First-principles data

[DFT (r2SCAN)] MnAlSn in P4/nmm, spins up-up-down-down (remark: doubtful): energy relative to the parallel start = 49.91 meV per Mn atom